First-principles data

At the r2SCAN meta-GGA level, the 189Os Mössbauer resonance in monoclinic K3Sr2OsO6 (C2/m, monoclinic) shows an isomer shift against a source of ¹⁸⁹Ir (Os) of 0.22 mm/s.